Calculated properties

According to PBEsol, MgSnAsP (I2₁2₁2₁) (in the MgGeAsP lattice) (remark: doubtful) has an ε(0) of 12.6.
According to r²SCAN, NaBS₂ (R3̄c) has an ε(0) of 8.8.
According to r²SCAN, SbP₃O₉ (Cc) has an ε(0) of 8.8.
According to r2SCAN+U, with HSE06's ε∞, K2MnV2O7 (P-421m) has an ε(0) of 6.7.
According to PBEsol+U, NbVO₄ (I4₁md) has an ε(0) of 127.0.
According to r2SCAN+U and HSE06, Mg6VO8 (Fm-3m) has an ε(0) of 10.6.
At the r²SCAN level, CsK₂AsO₄ (I4̄2m) (at 10 GPa) shows an ε(0) of 7.8.
According to PBEsol, GaAl4Sb5 (I-4m2) (remark: doubtful) has an ε(0) of 14.6.
At the r2SCAN and r2SCAN+rVV10 level, AgCu₂TaSe₄ (P4̄2m) shows an ε(0) of 6.5.
According to PBEsol, Ba₃SSe₂ (Immm) has an ε(0) of 14.4.
At the PBEsol level, LiTlS (P3m1) shows an ε(0) of 15.6.
At the r2SCAN+U and HSE06 level, ZnFeAlO₄ (Imma) shows an ε(0) of 11.5.
At the PBEsol level, SrCdH₂O₂F₂ (Pm) shows an ε(0) of 8.5.
According to r²SCAN, DyAgSe2 (P212121) has an ε(0) of 16.9.
According to PBE0, corundum-type In₂O₃ (R3̄c) has an ε(0) of 12.0.
At the r²SCAN level, SrGeF₆ (R3̄) shows an ε(0) of 5.3.
At the PBEsol level, Hf₃GeO₈ (I4̄2m) shows an ε(0) of 23.7.
At the PBEsol level, NaLi2TaO4 (C2/m) (remark: doubtful: two programs disagree under PBEsol) shows an ε(0) of 32.6.
At the r2SCAN+D3(BJ) level, Lu₂In₂GaN₅ (R3̄m) shows an ε(0) of 40.4.
At the r²SCAN level, PbB₂Se₂S₂ (C2) shows an ε(0) of 33.9.
At the PBEsol level, Cd2SeS (Cmmm) (remark: doubtful) shows an ε(0) of 9.7.
According to r2SCAN and r2SCAN+rVV10, AgCd2InSe4 (I-42m) has an ε(0) of 10.5.
At the r²SCAN level, CdGaON (Pca21) shows an ε(0) of 11.3.
At the r²SCAN level, Mg2TiGeO6 (C2/m) (on the lattice of Mg2SiGeO6) (remark: doubtful: two programs disagree under PBEsol) shows an ε(0) of 47.5.
At the r²SCAN level, Zn₃SiO₅ (P2₁) shows an ε(0) of 6.8.
At the PBEsol level, KRb3Tl4S4 (P3m1) shows an ε(0) of 9.9.
At the PBEsol level, BaAu2O2 (I41/amd) shows an ε(0) of 21.4.
According to r²SCAN, Ca3Ga3TaSi2O14 (P321) has an ε(0) of 23.7. Measurements on it find a static permittivity of 18.2 (langasite structure, ordered, single crystal, along a, 298 K, component 11).
According to r²SCAN, Al₂SSe₂ (Imm2) has an ε(0) of 7.7.
According to r2SCAN and r2SCAN+rVV10, LiNO2·H2O (P21/c) has an ε(0) of 4.0.
At the r²SCAN level, M′-SmTaO₄ shows an ε(0) of 15.1.
According to LDA, SrO₂ (Cmcm) has an ε(0) of 6.5.